r2SCAN+U run on Rb2MgCrF6 [I4/mmm, No. 139] finished: rubidium electric field gradient (EFG) asymmetry parameter = 0.00, magnesium electric field gradient (EFG) asymmetry parameter = 0.00